First-principles data

With r2SCAN+U, we obtain for Ba4FeO8Ta (space group #65) an energy above hull of 0.0 meV/atom, a density of 6.85 g/cm³ and a formation energy with spin-orbit coupling of -2.989 eV/atom.